Compound & Space group & Case & Functional & Remark & Surface energy [J/m2] \\
\hline
CoTeO$_4$(11$\bar{2}$) surface & P2$_1$/c & - & r²SCAN & may be polar & 0.96 \\
GeC$_6$P$_2$H$_{18}$Cl$_4$(11$\bar{2}$) surface & P2$_1$/c & - & r²SCAN+rVV10 & - & 0.16 \\
GdNi4Al & Cmmm & (010) surface & r²SCAN & - & 1.94 \\
Cs$_8$CrAs$_{14}$O$_4$(001) surface & C2 & ISPIN = 1 & r²SCAN+rVV10 & - & 0.20 \\
NbNiAl(110) surface & F$\bar{4}$3m & ISPIN = 1 & r²SCAN & - & 2.57 \\
Ta$_4$FeCo(100) surface & I422 & 6.0 Å thick layer & EAM (force field) & - & 2.53 \\
Hg$_2$GeTe$_4$(100) surface & I$\bar{4}$ & - & r²SCAN+rVV10 & - & 0.39 \\
NaGeSbO$_5$(10$\bar{1}$) surface & C2/c & - & r²SCAN & - & 1.33 \\
Mn3VTe4 & P63/mmc & (20-21) surface & r²SCAN+rVV10 & may be polar & 0.75 \\
KAgTe(11$\bar{2}$3) surface & P6$_3$/mmc & - & r²SCAN+rVV10 & - & 0.48 \\
ZnGaGeN3 & P21 & (20-3) surface & r²SCAN & may be polar & 1.77 \\
Pd$_2$Ag$_7$(10$\bar{1}$0) surface & P$\bar{3}$1m & 12.8 Å thick layer & EAM (force field) & - & 1.25 \\